Calculations on Zn2Ni2Sc [C2/m] with DFT (r2SCAN) yield a density of states at the Fermi energy of 0.52 per eV per atom.

Calculations on Ag6BaSe4 [P-6m2] with DFT (r2SCAN) yield a density of states at the Fermi energy of 0.019 per eV per atom.

Calculations on Zr6Sn2Si [P-62m] with DFT (r2SCAN) yield a density of states at the Fermi energy of 0.37 per eV per atom.

With DFT (r2SCAN), we obtain for Sc2HfAl3 [Imma] a density of states at the Fermi energy of 0.66 per eV per atom.

Calculations on Ga4Ni5Y2 [Fmmm] with DFT (r2SCAN) yield a density of states at the Fermi energy of 0.59 per eV per atom.

Calculations on CuIr2YB [P4/mmm] with DFT (r2SCAN) yield a density of states at the Fermi energy of 0.15 per eV per atom.

Calculations on InY3N [P63/mmc] with DFT (r2SCAN) yield a density of states at the Fermi energy of 0.31 per eV per atom.

Calculations on Ga3Ba [P63/mmc] with DFT (r2SCAN) yield a density of states at the Fermi energy of 0.62 per eV per atom.

Calculations on AlGaCu2Sr [P4/nmm] with DFT (r2SCAN) yield a density of states at the Fermi energy of 0.47 per eV per atom.

Calculations on Ag6AlSb [P4/mmm] with DFT (r2SCAN) yield a density of states at the Fermi energy of 0.26 per eV per atom.

Calculations on Pt4Rh4Nb [I4/mmm] with DFT (r2SCAN) yield a density of states at the Fermi energy of 0.81 per eV per atom.

With DFT (r2SCAN), we obtain for Ca2CuIn6Sn2 [P4/mmm] a density of states at the Fermi energy of 0.47 per eV per atom.

With DFT (r2SCAN), we obtain for Hg3NaCs4F12 [Im-3m] a density of states at the Fermi energy of 0.27 per eV per atom.

Calculations on Ni5Li6O10 [P-1] with r²SCAN+U yield a density of states at the Fermi energy of 0.19 per eV per atom.

Calculations on PtCo2Hf2 [P4/mbm] with DFT (r2SCAN) yield a density of states at the Fermi energy of 0.62 per eV per atom.

Calculations on Ag2YCa [P4/mmm] with DFT (r2SCAN) yield a density of states at the Fermi energy of 0.68 per eV per atom.

With DFT (r2SCAN), we obtain for Ba2GdCmO6 [Fm-3m] a density of states at the Fermi energy of 0.16 per eV per atom.

Calculations on Y3Ir2In4 [P-6] with DFT (r2SCAN) yield a density of states at the Fermi energy of 0.57 per eV per atom.

Calculations on Sn2Pd2Ca [P4/nmm] with DFT (r2SCAN) yield a density of states at the Fermi energy of 0.43 per eV per atom.

With DFT (r2SCAN), we obtain for Sc4Ir3Pd [P4/mmm] a density of states at the Fermi energy of 0.42 per eV per atom.

With DFT (r2SCAN), we obtain for PtNiY6 [Pmc21] a density of states at the Fermi energy of 0.91 per eV per atom.

With r²SCAN+rVV10, we obtain for Bi4Ca12N3S [Im-3m] a density of states at the Fermi energy of 0.15 per eV per atom.

With DFT (r2SCAN), we obtain for CoZrGe3 [Cmmm] a density of states at the Fermi energy of 0.30 per eV per atom.

Calculations on AlHoGe [Cmcm] with DFT (r2SCAN) yield a density of states at the Fermi energy of 0.25 per eV per atom.